First-principles data

InNi5Si in P4/mmm by DFT (r2SCAN) -> imaginary part of the dielectric constant due to interband transitions at 3 eV 9.6, imaginary part of the dielectric constant due to interband transitions at 5 eV 6.3
AgSeS in P2/m by DFT (r2SCAN) -> imaginary part of the dielectric constant due to interband transitions at 0.5 eV 14, imaginary part of the dielectric constant due to interband transitions at 0.75 eV 13, imaginary part of the dielectric constant due to interband transitions at 1 eV 6.2, imaginary part of the dielectric constant due to interband transitions at 1.25 eV 3.0, imaginary part of the dielectric constant due to interband transitions at 1.5 eV 1.9, imaginary part of the dielectric constant due to interband transitions at 2 eV 1.4
Al3AgCu4 in Pmma by DFT (r2SCAN) -> imaginary part of the dielectric constant due to interband transitions at 3 eV 15, imaginary part of the dielectric constant due to interband transitions at 5 eV 5.5
Ti5Ge2Sb in I4/mcm by DFT (r2SCAN) -> imaginary part of the dielectric constant due to interband transitions at 0.5 eV 56, imaginary part of the dielectric constant due to interband transitions at 0.75 eV 32, imaginary part of the dielectric constant due to interband transitions at 1 eV 25, imaginary part of the dielectric constant due to interband transitions at 1.25 eV 21, imaginary part of the dielectric constant due to interband transitions at 1.5 eV 19, imaginary part of the dielectric constant due to interband transitions at 2 eV 18
Pt2Pd in I4/mmm by DFT (r2SCAN) -> imaginary part of the dielectric constant due to interband transitions at 0.5 eV 98, imaginary part of the dielectric constant due to interband transitions at 0.75 eV 64, imaginary part of the dielectric constant due to interband transitions at 1 eV 47, imaginary part of the dielectric constant due to interband transitions at 1.25 eV 38, imaginary part of the dielectric constant due to interband transitions at 1.5 eV 31, imaginary part of the dielectric constant due to interband transitions at 2 eV 20
In2Ag in Cmmm by DFT (r2SCAN) -> imaginary part of the dielectric constant due to interband transitions at 3 eV 6.5, imaginary part of the dielectric constant due to interband transitions at 5 eV 2.2
CuZrHf in Cmcm by DFT (r2SCAN) -> imaginary part of the dielectric constant due to interband transitions at 0.5 eV 64, imaginary part of the dielectric constant due to interband transitions at 0.75 eV 46, imaginary part of the dielectric constant due to interband transitions at 1 eV 39, imaginary part of the dielectric constant due to interband transitions at 1.25 eV 31, imaginary part of the dielectric constant due to interband transitions at 1.5 eV 30, imaginary part of the dielectric constant due to interband transitions at 2 eV 20
Au4Ag4Sb in I4/mmm by DFT (r2SCAN) -> imaginary part of the dielectric constant due to interband transitions at 3 eV 6.8, imaginary part of the dielectric constant due to interband transitions at 5 eV 4.6
Ir2HfSc3 in Pmc2_1 by DFT (r2SCAN) -> imaginary part of the dielectric constant due to interband transitions at 0.5 eV 71, imaginary part of the dielectric constant due to interband transitions at 0.75 eV 44, imaginary part of the dielectric constant due to interband transitions at 1 eV 28, imaginary part of the dielectric constant due to interband transitions at 1.25 eV 19, imaginary part of the dielectric constant due to interband transitions at 1.5 eV 19, imaginary part of the dielectric constant due to interband transitions at 2 eV 19
AuMg2Ge in P4/mmm by DFT (r2SCAN) -> imaginary part of the dielectric constant due to interband transitions at 3 eV 5.9, imaginary part of the dielectric constant due to interband transitions at 5 eV 3.2
PtAg3Au4 in I4/mmm by DFT (r2SCAN) -> imaginary part of the dielectric constant due to interband transitions at 0.5 eV 78, imaginary part of the dielectric constant due to interband transitions at 0.75 eV 20, imaginary part of the dielectric constant due to interband transitions at 1 eV 10, imaginary part of the dielectric constant due to interband transitions at 1.25 eV 7.6, imaginary part of the dielectric constant due to interband transitions at 1.5 eV 9.2, imaginary part of the dielectric constant due to interband transitions at 2 eV 10
PdRh3Si2 in Pmc2_1 by DFT (r2SCAN) -> imaginary part of the dielectric constant due to interband transitions at 3 eV 12, imaginary part of the dielectric constant due to interband transitions at 5 eV 7.6
Al3Pt2Ru in P4/mmm by DFT (r2SCAN) -> imaginary part of the dielectric constant due to interband transitions at 3 eV 8.0, imaginary part of the dielectric constant due to interband transitions at 5 eV 6.6
MgRh3B2 in P6/mmm by DFT (r2SCAN) -> imaginary part of the dielectric constant due to interband transitions at 0.5 eV 27, imaginary part of the dielectric constant due to interband transitions at 0.75 eV 26, imaginary part of the dielectric constant due to interband transitions at 1 eV 26, imaginary part of the dielectric constant due to interband transitions at 1.25 eV 15, imaginary part of the dielectric constant due to interband transitions at 1.5 eV 21, imaginary part of the dielectric constant due to interband transitions at 2 eV 19
Zn8Mg3Sc in R3m by DFT (r2SCAN) -> imaginary part of the dielectric constant due to interband transitions at 3 eV 13, imaginary part of the dielectric constant due to interband transitions at 5 eV 3.6
NpHgBi2O8 in Cmmm by DFT (r2SCAN) -> imaginary part of the dielectric constant due to interband transitions at 3 eV 5.2, imaginary part of the dielectric constant due to interband transitions at 5 eV 5.2